DFT results

We ran MACE-MPA-0 (machine-learned potential) on the Ti-Cu-Al compound Ti3CuAl2 (space group #10) and found that its unit cell volume is 93.63 Å³ and its number of atoms in the cell is 6.
When magnesium cadmium zinc sulfide (MgCdZn2S4) (space group #8) is calculated with PBE+D3(BJ), the unit cell volume (16 atoms) is 348.2 Å³ and the volume per atom is 21.76 Å³.
We ran DFT-HSE06 on lithium fluoride (LiF) (space group #187) and found that its unit cell volume is 97.08 Å³, its number of formula units Z is 6 and its volume per atom is 8.090 Å³.
When CsKCl2F2 (space group I4mm) is calculated with DFT-r2SCAN, the unit cell volume is 309.1 Å³ and the number of formula units Z is 2.
When gold(I) cyanide (AuCN) (space group #160) is calculated with PET-MAD-S 1.6+D3(BJ) (machine-learned potential), the unit cell volume (hexagonal axes) is 172.6 Å³ and the number of formula units Z is 3.
When the Sr-Ag-Zn compound Sr8AgZn2 (space group #12) is calculated with DFT-r2SCAN, the unit cell volume is 887.0 Å³, the number of atoms in the cell is 22 and the volume per atom is 40.32 Å³.
When hafnium germanate (HfGeO4) (space group #119) is calculated with DFT-r2SCAN, the unit cell volume is 146.8 Å³ and the number of atoms in the cell is 12.
When Cd4SSe3 (space group Pm) is calculated with DFT-HSE06, the unit cell volume (8 atoms) is 225.1 Å³ and the volume per atom is 28.13 Å³.
When InSbS3 (space group Cmc21) is calculated with rVV10, the unit cell volume is 495.1 Å³ and the number of atoms in the cell is 20.
We ran MS-B86bl on Pt3Pd3Ag3CdIn2 (space group Cmm2) and found that its unit cell volume (24 atoms) is 396.0 Å³ and its volume per atom is 16.50 Å³.
When Sr3AuZn3 (space group C2/m) is calculated with DFT-r2SCAN, the unit cell volume is 798.8 Å³ and the number of formula units Z is 4.
We ran DFT-PBEsol on tantalum vanadium cobalt antimonide (TaVCo2Sb2) (space group #115) and found that its unit cell volume (6 atoms) is 99.95 Å³.
When Ge6SSe4Te (space group #156) is calculated with DFT-HSE06, the unit cell volume is 283.5 Å³ and the number of atoms in the cell is 12.
When zirconium iron germanide (ZrFe3Ge2) (space group #62) is calculated with DFT-r2SCAN, the unit cell volume (Z = 4) is 347.8 Å³.
When LuSH (space group #129) is calculated with SevenNet-0 (machine-learned potential), the unit cell volume (6 atoms) is 86.57 Å³.
When TiSi2O6 (space group #21) is calculated with MACE-MPA-0 (machine-learned potential), the unit cell volume is 286.7 Å³, the number of atoms in the cell is 18 and the volume per atom is 15.93 Å³.
We ran PET-OMat-S (machine-learned potential) on Sc6Y2CN (space group #225) and found that its unit cell volume is 824.2 Å³, its number of formula units Z is 4 and its volume per atom is 20.60 Å³.
We ran DFT-PBEsol on La2SbTe (space group R-3m) and found that its unit cell volume (hexagonal axes) is 397.9 Å³ and its number of atoms in the cell is 12.
We ran DFT-r2SCAN on cobalt thallium oxide (CoTl8O) (space group #12) and found that its unit cell volume is 1034 Å³ and its number of atoms in the cell is 40.
We ran DFT-PBEsol on MgZrPdAg (space group F-43m) and found that its unit cell volume (16 atoms) is 283.6 Å³.
When Mn3P3N8 (space group R-3m) is calculated with DFT-PBE, the unit cell volume (hexagonal axes, Z = 3) is 357.0 Å³.
We ran optB86b-vdW on Ge2Te3 (space group R-3m) and found that its unit cell volume (hexagonal axes) is 406.8 Å³, its number of atoms in the cell is 15 and its volume per atom is 27.12 Å³.
We ran r²SCAN+U on Rb3CrTeF5 (space group C2/m) and found that its unit cell volume (Z = 4) is 1005 Å³ and its volume per atom is 25.13 Å³.
We ran HSE03 on the Co-Zn-Al compound CoZnAl2 (space group #63) (remark: doubtful) and found that its unit cell volume is 225.7 Å³ and its number of atoms in the cell is 16.
When FeAl (space group Pm-3m) is calculated with r²SCAN-L, the unit cell volume is 24.16 Å³, the number of atoms in the cell is 2 and the volume per atom is 12.08 Å³.
We ran DFT-PBEsol on indium aluminum sulfide (In3AlS6) (space group #146) and found that its unit cell volume (hexagonal axes) is 618.9 Å³, its number of atoms in the cell is 30 and its volume per atom is 20.63 Å³.
We ran vdW-DF-cx on potassium silver fluoride (KAgF2) (space group #194) and found that its unit cell volume (8 atoms) is 133.5 Å³ and its volume per atom is 16.69 Å³.
We ran DFT-PBEsol on Ti2Fe2Rh2InAl (space group #115) and found that its unit cell volume is 108.6 Å³, its number of formula units Z is 1 and its volume per atom is 13.57 Å³.
When hafnium zirconium tantalum silicide (HfZrTa2Si4) (space group #6) is calculated with PET-OMat-S (machine-learned potential), the unit cell volume is 130.8 Å³, the number of formula units Z is 1 and the volume per atom is 16.35 Å³.
We ran BEEF-vdW on Cu2GeSSe2 (space group Cmc21) and found that its unit cell volume is 521.4 Å³ and its number of formula units Z is 4.
When bismuth metaphosphate (BiP3O9) (space group #14) is calculated with DFT-r2SCAN, the unit cell volume is 686.4 Å³, the number of formula units Z is 4 and the volume per atom is 13.20 Å³.
We ran DFT-r2SCAN on the Y-Ir-Zn compound Y3Ir2Zn (space group #123) and found that its unit cell volume (6 atoms) is 124.5 Å³.